Calculated properties

Crystal & Symmetry & Functional & Remark & Result \\
\hline
trigonal Al$_{4}$Ga$_{2}$N$_{3}$P$_{3}$ & P3m1, No. 156 & HSEsol & - & cell volume V (12 atoms) 178.3 Å³; volume per atom 14.86 Å³ \\
monoclinic LaSI (lanthanum sulfide iodide) & P2$_{1}$/c, No. 14 & DFT-r2SCAN & - & volume of the conventional unit cell 390.2 Å³; number of atoms in the cell 12 \\
L10 RhV & - & HISS & - & cell volume (Z = 1) 26.11 Å³ \\
orthorhombic NiLuC$_{2}$ & Amm2, No. 38 & BEEF-vdW & - & unit cell volume 94.00 Å³; number of atoms in the cell 8; volume per atom 11.75 Å³ \\
Ga3Al3PSb5 & P3m1 & PET-OMAD-S (machine-learned potential) & - & cell volume 328.4 Å³; number of formula units Z 1 \\
orthorhombic Mg$_{2}$SeS & Pna2$_{1}$, No. 33 & DFT-HSE06 & - & volume of the conventional unit cell 391.5 Å³; number of atoms in the cell 16; volume per atom 24.47 Å³ \\
monoclinic W$_{4}$S$_{6}$TeSe & Cm, No. 8 & PET-MAD-S 1.6+D3(BJ) (machine-learned potential) & - & unit cell volume 464.3 Å³; number of formula units Z 2 \\
cubic Al$_{4}$ScRbCSe$_{6}$ & F-43m, No. 216 & r2SCAN+rVV10 & - & unit cell volume (Z = 4) 1191 Å³ \\
D023 zirconium trialuminide & - & DFT-PBEsol & - & volume of the conventional unit cell (Z = 4) 273.1 Å³; volume per atom 17.07 Å³ \\
monoclinic FeNb$_{5}$ & C2/m, No. 12 & HSE12s & doubtful & volume of the unit cell (12 atoms) 209.0 Å³; volume per atom 17.42 Å³ \\
orthorhombic TiGeO$_{4}$ & Cmmm, No. 65 & DFT-PBE & - & cell volume (Z = 2) 123.0 Å³ \\
tetragonal InZnAg$_{5}$ & P4/mmm, No. 123 & DFT-r2SCAN & - & conventional cell volume 128.9 Å³; number of atoms in the cell 7 \\